First-principles data

AlClO [No. 59], n-type carriers by HSE06 + SOC → peak τ-scaled power factor σS²/τ at room temperature 2.6 ×10¹⁰ W/(m K² s), peak τ-scaled power factor σS²/τ at 600 K 7.2 ×10¹⁰ W/(m K² s), peak τ-scaled power factor σS²/τ at 900 K 13 ×10¹⁰ W/(m K² s)
LaPdSiN [P4/nmm] by DFT (r2SCAN) → imaginary part of the interband dielectric function at 3 eV 5.7, imaginary part of the interband dielectric function at 5 eV 6.7
YCu<sub>2</sub>ScTe<sub>4</sub> (yttrium copper scandium telluride) [No. 10], n-type carriers by HSE06 + SOC → thermoelectric power (TEP) at 900 K with doping of 1e+18 per cubic centimetre -50 μV/K, thermoelectric power (TEP) at 900 K with doping of 1e+19 per cubic centimetre -330 μV/K, thermoelectric power (TEP) at 900 K with doping of 1e+20 per cubic centimetre -204 μV/K, thermoelectric power (TEP) at 900 K with doping of 1e+21 per cubic centimetre -132 μV/K
N<sub>2</sub>SiTi<sub>4</sub> [No. 63] by r2SCAN with the coupling to phonons → linear specific heat coefficient γ<sub>el</sub> (r2SCAN, incl. any SOC correction) 11.50 mJ/(mol K²)
Na<sub>2</sub>Au<sub>2</sub>Zn intermetallic [No. 71] by DFT (r2SCAN) → σ<sub>abs</sub>/V for a small spherical nanoparticle in water at λ = 400–700 nm 24 μm²/μm³, σ<sub>abs</sub>/V for a small spherical nanoparticle in water at λ = 700–1350 nm 12 μm²/μm³
KAgCdS2 [P2/c] by DFT (r2SCAN) → conduction-band effective mass 0.47 m_e
MgO<sub>5</sub>Te<sub>2</sub> [No. 60] by DFT (r2SCAN) → energy above hull (E<sub>hull</sub>) 10 meV per atom, cohesive energy 4.16 eV per atom, volumetric mass density 5.11 g/cc, energy of formation including the spin-orbit interaction -1.589 eV per atom
ZnCd<sub>5</sub>Te<sub>6</sub> (zinc cadmium telluride) [No. 146] by DFT (r2SCAN) (remark: doubtful) → one-third of the trace of the high-frequency dielectric tensor 7.406, polarization-averaged long-wavelength refractive index 2.721
Cs<sub>2</sub>LiTlBr<sub>6</sub> (cesium lithium thallium bromide) [No. 225] by r2SCAN+rVV10 → NN Li–Br separation 2.71 Å, NN Tl–Br separation 2.75 Å, NN Cs–Br separation 3.86 Å
Y2Cu4AuGa3 [P-4m2] by DFT (r2SCAN) → imaginary part of the interband dielectric function at 3 eV 7.4, imaginary part of the interband dielectric function at 5 eV 7.4
ErMn<sub>2</sub>Si<sub>2</sub> (erbium manganese silicide) [No. 139], (001) surface plane, Si-terminated, with 2 Mn beneath by DFT (r2SCAN) → WF 4.63 eV
CaMgZn2Al [I-4m2], +0.75% biaxial strain in the (001) plane by hybrid DFT (HSE06) (remark: without LO-TO splitting) → highest optical phonon frequency at Γ 260 1/cm